LaRh5SnP2 in P4/mmm was studied in r2SCAN meta-GGA, where its imaginary part of the interband dielectric function at 0.5 eV equals 27, its imaginary part of the interband dielectric function at 0.75 eV equals 35, its imaginary part of the interband dielectric function at 1 eV equals 28, its imaginary part of the interband dielectric function at 1.25 eV equals 23, its imaginary part of the interband dielectric function at 1.5 eV equals 20 and its imaginary part of the interband dielectric function at 2 eV equals 17. CaSb₂P in #99 was studied in r2SCAN+rVV10, where its imaginary part of the interband dielectric function at 3 eV equals 11 and its imaginary part of the interband dielectric function at 5 eV equals 9.6. Within r2SCAN meta-GGA, WNiPt₆ in #139 is found to have an imaginary part of the interband dielectric function at 0.5 eV of 139, an imaginary part of the interband dielectric function at 0.75 eV of 91, an imaginary part of the interband dielectric function at 1 eV of 65, an imaginary part of the interband dielectric function at 1.25 eV of 56, an imaginary part of the interband dielectric function at 1.5 eV of 46 and an imaginary part of the interband dielectric function at 2 eV of 32. Within r2SCAN meta-GGA, Ca2Ag2Ga in Immm is found to have an imaginary part of the interband dielectric function at 3 eV of 3.6 and an imaginary part of the interband dielectric function at 5 eV of 4.1. Within r2SCAN meta-GGA, Y3RuGa in Fmmm is found to have an imaginary part of the interband dielectric function at 3 eV of 16 and an imaginary part of the interband dielectric function at 5 eV of 8.1. Within r2SCAN meta-GGA, TaAu in #129 is found to have an imaginary part of the interband dielectric function at 3 eV of 12 and an imaginary part of the interband dielectric function at 5 eV of 12. Cs₃Hg₂CdBr₉ in #164 was studied in r2SCAN+rVV10, where its imaginary part of the interband dielectric function at 3 eV equals 1.6 and its imaginary part of the interband dielectric function at 5 eV equals 2.6. Zr₃In₃Al₂ in #189 was studied in r2SCAN meta-GGA, where its imaginary part of the interband dielectric function at 3 eV equals 17 and its imaginary part of the interband dielectric function at 5 eV equals 10.